Computed values

Crystal  Space group  System  Theory  Remark  Result
BiPu4N3  Pm-3m  -  HSE06  -  density of states within about 0.2 eV of the Fermi energy 0.586 states/eV per atom; spin polarization around the Fermi energy 96.47 %; max. atomic spin moment ms 4.776 Bohr magnetons
UTm6O12  R-3  at 600 kelvin  r2SCAN  -  κL 2.7 W/(m·K); isotopically pure κph 2.7 W/(m·K); κ_lat (grain size 100 nm) 2.1 W/(m·K); thermal diffusivity of the lattice 0.91 mm²/s; isochoric heat capacity Cv 2.91 MJ/(m³ K); heat-capacity-weighted anharmonic phonon linewidth as a percentage of frequency 4.5
Tl3LiTe2  Ibam  -  r2SCAN+rVV10  -  formation energy relative to the convex hull 68 meV per atom; E_coh per atom 2.76 eV atom⁻¹; density 7.64 g cm⁻³; spin-orbit-corrected formation energy per atom -0.434 eV atom⁻¹
TaSiAs  P4/nmm  -  r2SCAN  -  tantalum 5d density of states at the Fermi energy per eV per tantalum atom 0.42; silicon 3p density of states at the Fermi energy per eV per silicon atom 0.066; arsenic 4s density of states at the Fermi energy per eV per arsenic atom 0.025; arsenic 4p density of states at the Fermi energy per eV per arsenic atom 0.16
Ga2S2Se  Cc  -1% biaxial strain parallel to (001)  HSE06  -  calculated band gap 2.79 eV
MnNiO2F2  P2/c  -  r2SCAN+U  -  44 component of the elastic stiffness tensor in Voigt notation 71.8 GPa; 55 component of the elastic stiffness tensor in Voigt notation 86.4 GPa; 66 component of the elastic stiffness tensor in Voigt notation 95.9 GPa; 15 component of the elastic stiffness tensor in Voigt notation 3.5 GPa; 25 component of the elastic stiffness tensor in Voigt notation 8.7 GPa; 35 component of the elastic stiffness tensor in Voigt notation 8.2 GPa
Pd3AuGa  P-1  -  r2SCAN  -  Pd 4d orbital occupancy per atom 9.4; mean energy of the filled palladium 4d states measured from the Fermi level -2.67 eV; Au 5d orbital occupancy per atom 9.7; mean energy of the filled gold 5d states measured from the Fermi level -4.34 eV; Ga 4s orbital occupancy per atom 1.2; mean energy of the filled gallium 4s states measured from the Fermi level -7.13 eV
AgH2As3O9  P-1  -  r2SCAN  -  shear elastic modulus 21.2 GPa; elastic modulus 54.7 GPa; Poisson's ratio ν 0.29; density 4.46 g cm⁻³; hydrostatic bulk modulus 40.6 GPa; elastic anisotropy (universal index) 2.7
Zn7Co  Fm-3m  -  r2SCAN  -  ε″ (interband, 3 eV) 24; ε″ (interband, 5 eV) 4.9
MoWTeSeS2  P3m1  at 600 kelvin  r2SCAN+rVV10  metallic, and in good metals electrons carry most of the heat; the lattice part leaves out scattering by electrons, so may be too high  intragrain lattice thermal conductivity along a for a grain size of 100 nm 18 W/(m·K); lattice thermal conductivity κL of an individual 100 nm crystallite along the b axis 18 W/(m·K); intragrain lattice thermal conductivity along c for a grain size of 100 nm 0.17 W/(m·K)
GaPd4La  Cmmm  -  r2SCAN  -  atomic volume 18.1 Å3/atom
In4AuNi  P4/mmm  -  r2SCAN  -  heat of formation -0.25 eV atom⁻¹
Nb2CaO6(012) slab  P2_1/c  -  r2SCAN  -  surface ionization energy 6.42 eV
Sn2ZnAuSr2  P-6m2  -  r2SCAN  -  Zn NQCC (absolute value) 24.9 MHz; Zn NQR frequency ν_NQR (highest line) 7.46 MHz
Cu3WTi4  P4/mmm  -4.5% biaxial strain parallel to (100)  PBEsol+DMFT  -  highest long-lived on-site d-electron moment in the paramagnetic (PM) phase 0.518 Bohr magnetons; largest equal-time local magnetic moment of any d shell 1.741 Bohr magnetons; mass enhancement factor 1.320
Tm(0001) deposited on AgScO2(01-12)  -  -  r2SCAN+rVV10  this method failed a lab check: work of separation  separation work 3.80 J/m²